HSE06 run on SrFePO₄F₂ (010) (space group P2₁/c), terminated by O over Sr, from the bulk band edges finished: surface ionization potential = 7.03 eV
r2SCAN run on GaMnLa₃S₇ (101̄0) (space group P6₃), terminated by S over S and La, from the bulk band edges finished: surface ionization potential = 5.67 eV
r2SCAN+rVV10 run on ordered CdTe₀.₂₅Se₀.₂₅S₀.₅ (110) (space group I4̄2m), terminated by Cd₂TeSe over Cd, from the bulk band edges finished: surface ionization potential = 6.03 eV
r2SCAN+rVV10 run on In₂Te₂S (130) (space group Imm2) finished: surface ionization potential = 5.94 eV
r2SCAN run on NbNOF₆ (112) (space group P1̄) finished: surface ionization potential = 10.04 eV